Calculated properties

We ran r²SCAN on CsGa7 (R-3m, no. 166) and found that its unit cell volume (hexagonal axes, 48 atoms) is 1104 Å³.

When ZrNi2Sn (Fm-3m) is calculated with LDA, the unit cell volume (16 atoms) is 235.1 Å³.

When δ-H2Ti (Fm-3m, no. 225) is calculated with GGA-PBE, the unit cell volume (12 atoms) is 86.49 Å³ and the volume per atom is 7.208 Å³.

When NbTc2Ti (Fm-3m, no. 225) is calculated with r²SCAN, the unit cell volume is 246.2 Å³, the number of atoms in the cell is 16 and the volume per atom is 15.39 Å³.

When rocksalt LaTe (Fm-3m, no. 225) is calculated with GGA-PBEsol, the unit cell volume is 260.3 Å³ and the number of formula units Z is 4.

We ran r²SCAN on MnPd2Zn3 (Pmmm, no. 47) and found that its unit cell volume (6 atoms) is 84.30 Å³.

We ran PET-OMAD-S (machine-learned potential) on CGe3Si6 (Imm2, no. 44) and found that its unit cell volume is 370.5 Å³, its number of formula units Z is 2 and its volume per atom is 18.52 Å³.

We ran PET-OMAD-S (machine-learned potential) on SiSn (P6_3/mmc, no. 194) and found that its unit cell volume (4 atoms) is 88.57 Å³ and its volume per atom is 22.14 Å³.